Computed values

EuVP2O8 (#12); r²SCAN+U; ωp: 0.51 eV; root-mean-square Fermi velocity: 0.37 ×10⁵ m/s; figure of merit ρ0λ: 82.1 ×10⁻¹⁶ Ω m²; lowest plasma frequency ωp: 0.29 eV; maximum Drude plasma frequency: 0.68 eV; product of bulk resistivity and mean free path (ρ0λ) along the optimal axis: 52.5 ×10⁻¹⁶ Ω m²
hexagonal AlB2(0001)/trigonal BeF2(10-10) contact; r²SCAN+rVV10 with HSE06 band edges (remark: this method failed a lab check: a barrier's change between two metals on one substrate); barrier height ΦBn: 3.11 eV; barrier height ΦBp: 7.95 eV
Zn5HfSc2 (#139); DFT-r2SCAN; ε2^inter(0.5 eV): 53; ε2^inter(0.75 eV): 50; ε2^inter(1 eV): 37; ε2^inter(1.25 eV): 27; ε2^inter(1.5 eV): 24; ε2^inter(2 eV): 23
GaAs (gallium monoarsenide), interstitial Sb diffusion, 1+ charge state; DFT-r2SCAN; three-dimensional migration energy: 0.89 eV
SnCdSe2 (#123); DFT-r2SCAN (remark: without LO-TO splitting); highest optical phonon frequency at Γ: 124 cm-1
RhNb3 (#223), Co_Nb defect, 1-in-24 replacement; DFT-PBEsol; density of electronic states g(E) within roughly 0.4 eV on either side of the Fermi level: 0.948 states/eV per atom
Ga2Pd5LaCa (#123); DFT-r2SCAN; magnitude of CQ(La): 19.1 MHz; highest La NQR frequency: 4.09 MHz; electric field gradient (EFG) Vzz at gallium nuclei: -0.74 ×10²¹ V/m²; Ga quadrupolar asymmetry parameter ηQ: 0.00; magnitude of CQ(Ga): 3.04 MHz; highest Ga NQR frequency: 1.52 MHz
In2Ta2NbSe6 (R32); DFT-r2SCAN; real part of the relative permittivity at 633 nm: 9.8; imaginary permittivity ε″ at 633 nm: 6.2
Rb2Sn2PBi (#156); DFT-PBEsol; mean atomic volume: 35 Å^3/atom
CaO2 (calcium dioxide) (#15), conduction-band electrons; HSE06 + spin-orbit coupling; Seebeck coefficient (1e+18 cm⁻³ doping, 300 K): -636 μV K⁻¹; Seebeck coefficient (1e+19 cm⁻³ doping, 300 K): -439 μV K⁻¹; Seebeck coefficient (1e+20 cm⁻³ doping, 300 K): -248 μV K⁻¹; Seebeck coefficient (1e+21 cm⁻³ doping, 300 K): -94 μV K⁻¹
NiHgO2 (#166); DFT-r2SCAN; enthalpy of formation: -0.8 eV atom⁻¹
NiCu (Pmmn), (012) surface, ending in NiCu over NiCu; DFT-r2SCAN; work function φ: 5.0 eV